DFT results

- orthorhombic VPd5 in Cmmm, biaxially strained by -0.8% in the (100) plane: PBEsol+DMFT Sommerfeld coefficient γ 31.638 mJ/(mol K²)
- rhombohedral ZrV2C2 in R-3m: PBEsol+DMFT Sommerfeld coefficient γ 6.040 mJ/(mol K²)
- tetragonal Y3Rh2Ag in P4/mmm: PBEsol+DMFT Sommerfeld coefficient γ 8.880 mJ/(mol K²)
- hexagonal Zr2Fe3Co in P6_3/mmc: PBEsol+DMFT Sommerfeld coefficient γ 45.246 mJ/(mol K²)
- tetragonal Ni2W2Si3Ge in P4mm, [100]–[001] shear strain: +3%: PBEsol+DMFT Sommerfeld coefficient γ 14.280 mJ/(mol K²)
- tetragonal WCoNi2Al4 in P4/mmm: PBEsol+DMFT Sommerfeld coefficient γ 24.640 mJ/(mol K²)
- hexagonal Y3CoAl3Si2 in P-62m: PBEsol+DMFT Sommerfeld coefficient γ 7.227 mJ/(mol K²)
- Ba2CuO4 in Fmmm: PBEsol+DMFT Sommerfeld coefficient γ 2.415 mJ/(mol K²)
- cubic VPt7 in Fm-3m, P = 4 GPa: PBEsol+DMFT Sommerfeld coefficient γ 45.680 mJ/(mol K²)
- orthorhombic TiMo3 in Immm: PBEsol+DMFT Sommerfeld coefficient γ 8.512 mJ/(mol K²)
- tetragonal Fe3B2 in P4/mbm: PBEsol+DMFT Sommerfeld coefficient γ 82.55 mJ/(mol K²)
- orthorhombic RuNi5 in Amm2, biaxially strained by +1.2% in the (010) plane: PBEsol+DMFT Sommerfeld coefficient γ 65.10 mJ/(mol K²)